Compound & Symmetry & Method & Remark & Result \\
\hline
tetragonal Si$_{2}$GeC & No. 115 & HSE & - & cell volume 60.15 Å³; number of atoms in the cell 4 \\
rhombohedral La$_{4}$Zn$_{2}$In & No. 166 & r2SCAN+SOC & - & cell volume (hexagonal axes, Z = 3) 626.8 Å³; volume per atom 29.85 Å³ \\
BaSiN2 & Cmce & GGA-PBEsol & - & cell volume 484.6 Å³; number of formula units Z 8 \\
rhombohedral Ag$_{2}$ZnIn & No. 160 & GGA-PBEsol & - & cell volume (hexagonal axes, 12 atoms) 225.1 Å³ \\
rhombohedral CoMn$_{2}$SnO$_{6}$ & No. 146 & GGA-PBE & - & cell volume (hexagonal axes) 323.9 Å³; number of formula units Z 3; volume per atom 10.80 Å³ \\
orthorhombic SiGe$_{3}$S$_{4}$Se$_{4}$ & No. 44 & SevenNet-l3i5+D3(BJ) (machine-learned potential) & doubtful: it relaxed to a cell whose proportions differ from the given one's by over 8% & cell volume 605.5 Å³; number of formula units Z 2; volume per atom 25.23 Å³ \\
rhombohedral Hg$_{5}$Te$_{4}$S & No. 160 & HSE06+D3 & - & cell volume (hexagonal axes) 951.0 Å³; number of formula units Z 3 \\
hexagonal LuAlO$_{3}$ & No. 194 & revPBE & - & cell volume 118.6 Å³; number of atoms in the cell 10; volume per atom 11.86 Å³ \\
Na2Dy8Ge6O24(O2) & P-3 & r²SCAN & - & cell volume (Z = 1) 533.8 Å³ \\
Au2NbSe & R-3m & HISS & - & cell volume (hexagonal axes) 243.2 Å³; number of atoms in the cell 12 \\
orthorhombic AlRuGa & No. 63 & r2SCAN+SOC & - & cell volume 165.7 Å³; number of atoms in the cell 12 \\
monoclinic CoIr & No. 12 & GGA-PBE & - & cell volume (Z = 4) 102.5 Å³ \\